Computed values

Crystal; Space group; Theory; Hole polaron coupling constant α; Electron polaron coupling constant α
hexagonal InGaO3; -; DFT-r2SCAN; 3.3; 1.0
MgZn3O4; Cm; DFT-r2SCAN; 2.7; 0.94
rock-salt ZnO; Fm-3m; DFT-r2SCAN; 2.5; 1.1
rhombohedral BaTiO3; R3m; DFT-r2SCAN; 3.2; 2.7